Formula, Space group, Method, Harmonic mean of the directional hole effective masses [m0]
Na2HCl, P4/mmm, rSCAN, 1.385
HfGeSi2O8, Immm, RPBE, 1.630